Compound; Space group; Case; experimental value; Method; Result
orthorhombic vanadium nitride (V₃N); C222₁, orthorhombic; (021) facet; -; r2SCAN meta-GGA; work function φ 3.8 eV
tetragonal calcium tantalum oxide (CaTa₂O₆); P4/mmm, tetragonal; -; -; SevenNet-l3i5 (machine-learned potential); "C44 50.30 GPa; VRH Poisson's ratio 0.306; longitudinal sound speed in the polycrystalline material 6.843 km/s; S-wave velocity of the polycrystalline material 3.616 km/s; Debye temperature from elastic constants 502.0 K"
beta-BiI; C2/m, monoclinic; -; formation enthalpy -13.33 kcal/mol (298 K); r2SCAN+rVV10; formation energy per atom -0.3 eV per atom
rhombohedral GeTe; -; point defect Cr(Ge); -; r2SCAN+rVV10 with HSE06 band edges; "ZPL position for hole capture by a center of charge -1 0.44 eV; lattice reorganization energy λ (h⁺ capture, initial q = -1) 0.06 eV; Eem (radiative h⁺ capture, initial charge -1) 0.38 eV; emission FWHM at room temperature for hole capture in charge state -1 0.14 eV"
tetragonal radium silver selenide (RaAg₆Se₄); I4/mmm, tetragonal; -; -; HSE06 hybrid DFT; calculated electronic band gap 0.2 eV
cubic yttrium magnesium selenide (Y₂MgSe₄); Fd3̄m, cubic; Mg/Y site exchange, charge: 0; -; r2SCAN+rVV10; energy required to interchange two atoms on nearby lattice sites 1.12 eV
hexagonal SrAs₂O₆ (101̄1) surface; P6₃/mcm, hexagonal; 7.9 Å slab; -; HSE06 hybrid DFT; "mean nearest-neighbour distance 1.829 Å; separation of the film's two opposite outermost atomic planes 8.269 Å; minimum interatomic distance 1.635 Å"
monoclinic lanthanum arsenide (LaAs₂); P2₁/c, monoclinic; point defect Sn(As), site 4e, (x, y, z) = (0.28, 0.62, 0.45), μ limit with the lowest defect E_form; -; r2SCAN+rVV10 with HSE06 band edges; midgap formation energy 1.18 eV